Compound & Space group & System & Functional & Remark & Result \\
\hline
SrFe2As2 (strontium iron arsenide) & I4/mmm & - & DFT-r2SCAN & - & C11 125 GPa; C12 32.0 GPa; C13 40.2 GPa; C33 84.1 GPa; C44 25.9 GPa; C66 44.2 GPa \\
La-Ni-Sn compound LaNiSn & Pnma & neutral Va_Ni, in the nickel-rich limit & DFT-r2SCAN & - & unrelaxed E_form 0.91 eV; change in net magnetisation 0.0 μ_B \\
Sr4N2IF & R-3m & - & DFT-r2SCAN & - & dNN(Sr–N) 2.62 Å; dNN(Sr–F) 2.78 Å; dNN(Sr–I) 3.44 Å \\
Zn-Ga-Al compound Zn2Ga4Al5 & P-1 & - & DFT-r2SCAN & - & C11 72.6 GPa; C12 64.4 GPa; C13 56.2 GPa; C22 95.2 GPa; C23 68.2 GPa; C33 107 GPa \\
MgHgZn2Se4 & I-42m & - & DFT-r2SCAN & - & directionally averaged hole effective mass (harmonic mean) 0.312 m₀ \\
TlErS2(0001)/ZnSe(111)A stack & - & - & r²SCAN+rVV10 & - & separation work 0.27 J m-2; shortest interatomic distance across the interface 2.82 Å; interfacial dipole shift -0.10 eV \\
ZnRhF6 (zinc rhodium fluoride) & R-3 & - & GW (G₀W₀@HSE06) & - & Z factor at the valence band edge 0.77; Z_CBM 0.77 \\
Cu3AsO4 & I-42m & - & r²SCAN + spin-orbit coupling & The undoped crystal's own electrons and holes change the coefficient by 10 μV/K or more up to 10²¹ per cm³ at 300 K, up to 10²¹ at 600 K and up to 10²¹ at 900 K, and the second set's often at heavier doping and lower temperature too. Those values, of which some even have their sign reversed, hang on the overlap, and on giving electrons and holes the same relaxation time. r2SCAN can close a real gap. HSE06 gives these bands a gap of 0.39 eV & undoped a-axis Seebeck coefficient at room temperature -8 uV/K; undoped a-axis Seebeck coefficient at 600 K -42 uV/K; undoped a-axis Seebeck coefficient at 900 K -60 uV/K; thermopower S (undoped, c direction, 300 K) -39 uV/K; thermopower S (undoped, c direction, 600 K) -66 uV/K; thermopower S (undoped, c direction, 900 K) -77 uV/K \\
Ag3AsS4 & I-42m & - & DFT-HSE06 & - & high-frequency dielectric constant ε∞ 6.55; optical refractive index 2.56; n_max − n_min 0.033; sub-gap reflectivity R 0.192; electronic polarizability αe 28.2 Å³ per formula unit \\
Sr4Ta2O9 (strontium tantalum oxide) & P63/m & Li_Sr, Wyckoff 4f, x = 1/3, y = 2/3, z = 0.14 & r²SCAN with HSE06 band edges & further charges may be stable & (+1/-1) thermodynamic transition level above the valence band edge 1.13 eV; (+1/-1) thermodynamic transition level below the conduction band edge 4.76 eV \\
PbPdF4 & I4/mcm & electrons & HSE06 + spin-orbit coupling & - & (S²σ/τ)_max at room temperature 4.4 ×10¹⁰ W/(m K² s); (S²σ/τ)_max at T = 600 K 15 ×10¹⁰ W/(m K² s); (S²σ/τ)_max at T = 900 K 27 ×10¹⁰ W/(m K² s) \\
AgZn2AlSe4 & I-4 & carriers: holes, per-atom: 0.1 & DFT-r2SCAN & - & superconducting critical temperature Tc at a hole concentration of 0.1 per atom in r2SCAN 0.5 K; r2SCAN superconducting transition temperature from anisotropic theory with 0.1 holes per atom 0.5 K; λ (r2SCAN, 0.1 holes/atom) 0.44; logarithmic average phonon frequency ω_log at 0.1 holes per atom in r2SCAN 7.7 meV \\
Y3AlO6 (yttrium aluminum oxide) & Cmc21 & 600 K & DFT-r2SCAN & - & 50% thermal conductivity accumulation frequency at 100 nm grain size 78 cm^-1; 90% thermal conductivity accumulation frequency at 100 nm grain size 328 cm^-1 \\
Rb2AgF4 (rubidium silver fluoride) & I4/mmm & - & DFT-r2SCAN & - & site-projected magnetic moment of Ag 0.56 μ_B \\
(1 0 0)-oriented ordered CdS0.4Se0.6 surface & Imm2 & t_film = 8.5 Å & DFT-r2SCAN & - & specific surface energy 0.38 J m-2 \\
Fr2Au6Se3S & Cm & - & RS-DDH & - & calculated min. direct gap 2.689 eV \\